PbCo6Gd12 (space group Im-3, no. 204) / PBEsol+DMFT at 600 K with a fixed double counting / magnetic ions' share of the states at the poorer edge of the gap by DMFT, taken as 0 if there is no gap or a wide band sets it: 0.00 % / electronic heat capacity coefficient by DMFT: 19.9 mJ/(mol K²)
NiCo3Y6 (space group Pmn2_1, no. 31), double counting: fixed, bands: pbesol, kelvin: 600 / PBEsol+DMFT at 600 K with a fixed double counting / magnetic ions' share of the states at the poorer edge of the gap by DMFT, taken as 0 if there is no gap or a wide band sets it: 0.00 % / electronic heat capacity coefficient by DMFT: 30 mJ/(mol K²)
alpha-V2C / r2SCAN+DMFT at 600 K with a fixed double counting / magnetic ions' share of the states at the poorer edge of the gap by DMFT, taken as 0 if there is no gap or a wide band sets it: 0.00 % / electronic heat capacity coefficient by DMFT: 3.84 mJ/(mol K²) [experimental value: VC0.5 (alloy, orthorhombic, Pbcn): Sommerfeld coefficient = 2.27 mJ/(mol K²)]
MnVTiC (space group I4mm, no. 107), double counting: fixed, bands: r2scan, kelvin: 600 / r2SCAN+DMFT at 600 K with a fixed double counting / magnetic ions' share of the states at the poorer edge of the gap by DMFT, taken as 0 if there is no gap or a wide band sets it: 0.00 % / electronic heat capacity coefficient by DMFT: 2.0 mJ/(mol K²)
Mn3VTiZr (space group P6_3mc, no. 186), double counting: fixed, bands: pbesol, kelvin: 600 / PBEsol+DMFT at 600 K with a fixed double counting / magnetic ions' share of the states at the poorer edge of the gap by DMFT, taken as 0 if there is no gap or a wide band sets it: 0.00 % / electronic heat capacity coefficient by DMFT: 39.0 mJ/(mol K²)
Ti5Mn4Ga (space group P4/mmm), double counting: fixed, bands: pbesol, kelvin: 600 / PBEsol+DMFT at 600 K with a fixed double counting / magnetic ions' share of the states at the poorer edge of the gap by DMFT, taken as 0 if there is no gap or a wide band sets it: 0.00 % / electronic heat capacity coefficient by DMFT: 23 mJ/(mol K²)
NbTi2Si (space group P4_2/n, no. 86), double counting: fixed, bands: r2scan, kelvin: 600 / r2SCAN+DMFT at 600 K with a fixed double counting / magnetic ions' share of the states at the poorer edge of the gap by DMFT, taken as 0 if there is no gap or a wide band sets it: 0.00 % / electronic heat capacity coefficient by DMFT: 7.72 mJ/(mol K²)
Ni3BeSi4 (space group R-3m) / PBEsol+DMFT at 600 K with a fixed double counting / magnetic ions' share of the states at the poorer edge of the gap by DMFT, taken as 0 if there is no gap or a wide band sets it: 0.00 % / electronic heat capacity coefficient by DMFT: 6.4 mJ/(mol K²)
Ni2Pd3 (space group P4/mmm) / r2SCAN+DMFT at 600 K with a fixed double counting / magnetic ions' share of the states at the poorer edge of the gap by DMFT, taken as 0 if there is no gap or a wide band sets it: 0.00 % / electronic heat capacity coefficient by DMFT: 43.5 mJ/(mol K²)
Mn4Ti5 (space group P-31m, no. 162), double counting: fixed, bands: pbesol, kelvin: 600 / PBEsol+DMFT at 600 K with a fixed double counting / magnetic ions' share of the states at the poorer edge of the gap by DMFT, taken as 0 if there is no gap or a wide band sets it: 0.00 % / electronic heat capacity coefficient by DMFT: 54 mJ/(mol K²)
TiTaMn4 (space group F-43m), double counting: fixed, bands: pbesol, kelvin: 600 / PBEsol+DMFT at 600 K with a fixed double counting / magnetic ions' share of the states at the poorer edge of the gap by DMFT, taken as 0 if there is no gap or a wide band sets it: 0.00 % / electronic heat capacity coefficient by DMFT: 53.4 mJ/(mol K²)
PdNiGe2 (space group P2_1/m, no. 11) / PBEsol+DMFT at 600 K with a fixed double counting / magnetic ions' share of the states at the poorer edge of the gap by DMFT, taken as 0 if there is no gap or a wide band sets it: 0.00 % / electronic heat capacity coefficient by DMFT: 3.6 mJ/(mol K²)